First-principles data

With DFT (r2SCAN), we obtain for Cu4Sn2S5 [#166] an energy above hull of 119 meV/atom, a cohesive energy of 3.64 eV/atom, a states at Fermi level of 0.49 per eV per atom, an unenhanced Sommerfeld coefficient of 12.9 mJ/(mol K²), a density of 5.21 g/cm³ and a formation energy with spin-orbit coupling of -0.282 eV/atom.
Calculations on La3MnAl3Sn2 [#189] with DFT (r2SCAN) yield an energy above hull of 61 meV/atom, a cohesive energy of 4.19 eV/atom, a states at Fermi level of 0.46 per eV per atom, an unenhanced Sommerfeld coefficient of 9.81 mJ/(mol K²), a density of 5.81 g/cm³ and a formation energy with spin-orbit coupling of -0.606 eV/atom.
Calculations on Ni6GaGe [#225] with DFT (r2SCAN) yield an energy above hull of 1 meV/atom, a cohesive energy of 4.59 eV/atom, a states at Fermi level of 0.63 per eV per atom, an unenhanced Sommerfeld coefficient of 11.84 mJ/(mol K²) and a density of 9.29 g/cm³.
Calculations on K3Tm(PO4)2 [#11] with DFT (r2SCAN) yield a vibrational entropy (50 K) of 22 J/(mol K), a vibrational entropy (100 K) of 87 J/(mol K), a vibrational entropy (200 K) of 206 J/(mol K), a vibrational entropy (298 K) of 297 J/(mol K), a vibrational entropy (600 K) of 496 J/(mol K) and a vibrational entropy (1000 K) of 661 J/(mol K).
Calculations on Ca2NiIrSn2 [#72] with DFT (r2SCAN) yield an energy above hull of 42 meV/atom, a cohesive energy of 4.28 eV/atom, a states at Fermi level of 0.62 per eV per atom, an unenhanced Sommerfeld coefficient of 8.76 mJ/(mol K²), a density of 6.90 g/cm³ and a formation energy with spin-orbit coupling of -0.530 eV/atom.
With PBEsol+DMFT, we obtain for RuNi [#166] an electronic heat capacity coefficient γ of 7.338 mJ/(mol K²).
Calculations on AlInSi2O7 [#5] with DFT (r2SCAN) yield a mean linear thermal expansion coefficient at 300 K of 3.257 10⁻⁶/K, a mean Grüneisen parameter at 300 K of 0.704, a heat capacity at constant pressure at 300 K of 177.2 J/(mol K) and an entropy at 298.15 K of 159.1 J/(mol K).
Calculations on Mo5N4 [#14] with PET-MAD, harmonic, at constant volume, on a structure that the potential relaxed and DFT didn't yield a harmonic heat capacity at 298 K by a learned potential of 180.0 J/(mol K).
Calculations on titanium arsenide (TiAs) [#187] ((0001) in-plane biaxial strain of -1%) with PBEsol+DMFT yield an electronic heat capacity coefficient γ of 11.060 mJ/(mol K²).
With DFT (r2SCAN), we obtain for Ca3PbH2 [#63] a vibrational entropy (50 K) of 25.2 J/(mol K), a vibrational entropy (100 K) of 65.4 J/(mol K), a vibrational entropy (200 K) of 123.6 J/(mol K), a vibrational entropy (298 K) of 163.2 J/(mol K), a vibrational entropy (600 K) of 246.6 J/(mol K) and a vibrational entropy (1000 K) of 316.2 J/(mol K).
Calculations on Sc5Hf3N8 [#166] (element: N) with r2SCAN, harmonic yield a ratio of the lowest phonon gap's upper edge to its lower (1 if there is no gap) by r2SCAN of 1.18, a zero-point energy by r2SCAN of 68.1 meV per atom, a vibrational entropy at 298 K by r2SCAN of 272 J/(mol K), a mean frequency of N's vibrations by r2SCAN of 499 cm⁻¹, a mean force constant of N by r2SCAN of 209 N/m and a root-mean-square displacement of N along one axis at 0 K by r2SCAN of 0.05 Å.
Experimentally, Mg2Ge (antifluorite, Fm-3m) has a density of 3.08 g/cm³. Calculations on magnesium germanide (Mg2Ge) [#189] with DFT (r2SCAN) yield an energy above hull of 101 meV/atom, a cohesive energy of 2.68 eV/atom, a states at Fermi level of 0.15 per eV per atom, an unenhanced Sommerfeld coefficient of 1.05 mJ/(mol K²) and a density of 3.38 g/cm³.